First-principles data

We ran DFT (r2SCAN) on the V-Mo compound VMo (Imma) and found that its perceptual lightness L* is 82, its a* is -2, its b* (CIELAB color) is 2 and its CIELAB chroma is 3.